{"compound": "SrCa₂Mg₃", "space_group": "P4/mmm, No. 123", "method": "r²SCAN", "field gradient Vzz (Sr) [×10²¹ V/m²]": -1.64, "field gradient's asymmetry (Sr)": 0.00, "quadrupole coupling size (Sr) [MHz]": 12.1, "highest NQR line (Sr) [MHz]": 2.01, "field gradient Vzz (Ca) [×10²¹ V/m²]": 0.30, "field gradient's asymmetry (Ca)": 0.00}
{"compound": "LiAcOBr2", "space_group": "P4/nmm", "method": "r²SCAN", "field gradient Vzz (O) [×10²¹ V/m²]": 0.46, "field gradient's asymmetry (O)": 0.00, "quadrupole coupling size (O) [MHz]": 0.283, "highest NQR line (O) [MHz]": 0.085}
{"compound": "CsPuSF2", "space_group": "Cmcm", "method": "r²SCAN", "field gradient Vzz (Cs) [×10²¹ V/m²]": 6.59, "field gradient's asymmetry (Cs)": 0.47, "quadrupole coupling size (Cs) [MHz]": 0.547, "highest NQR line (Cs) [MHz]": 0.114, "field gradient Vzz (S) [×10²¹ V/m²]": -1.82}
{"compound": "Hf3CoGa3Ge2", "space_group": "P-62m", "method": "r²SCAN", "field gradient Vzz (Ge) [×10²¹ V/m²]": -7.17, "field gradient's asymmetry (Ge)": 0.00, "quadrupole coupling size (Ge) [MHz]": 34.0, "highest NQR line (Ge) [MHz]": 5.66}